r²SCAN predicts that LiCu₄Zn₄ (space group I4/mmm) has a unit-cell volume (18 atoms) of 225.0 Å³ and a volume per atom of 12.50 Å³.
r²SCAN gives Bi₂Au₄O₅ (space group Pnna) a unit-cell volume (Z = 4) of 744.5 Å³ and a volume per atom of 16.92 Å³.